Calculations on Re2Si2Ta in I4/mmm with r2SCAN yield a conventional cell volume of 142.2 Å³, a number of atoms in the cell of 10 and a volume per atom of 14.22 Å³. Calculations on NiAs-type CrTe with HSE06 yield a conventional cell volume (4 atoms) of 94.82 Å³. Calculations on AlBa3Sb3 in Cmce with r2SCAN yield a conventional cell volume (Z = 8) of 2195 Å³. Calculations on Ce2HfO6 in Immm with PBEsol yield a conventional cell volume of 220.1 Å³ and a number of atoms in the cell of 18.